Computed values

Crystal; Symmetry; Method; Magnetic anisotropy energy density K calculated self-consistently with r²SCAN [MJ/m³]; E_MCA per magnetic atom (self-consistent r2SCAN+SOC) [meV]
Br2Cl4K2Re; I4/mmm; r²SCAN with spin-orbit coupling, self-consistent; -0.66; -1.002